DFT (r2SCAN) run on Ir6Fe5Cr (Immm), 193Ir Mössbauer spectrum finished: mean IS (vs. metallic Ir) = 0.55 mm/s